DFT results

Formula  Symmetry  Method  Result
Hf3Se3S2Te  P1, No. 1  rVV10  lowest optical-branch frequency at the BZ center (negative for an imaginary mode) 50.95 1/cm
NbCo2Zn  Fm-3m, No. 225  r²SCAN  density of states within about 0.2 eV of the Fermi energy 0.473 states/eV per atom; average Fermi velocity 3.170 10⁵ m/s; spin polarisation in the vicinity of the Fermi level 66.13 %; maximum spin magnetic moment on a single atom 0.794 μB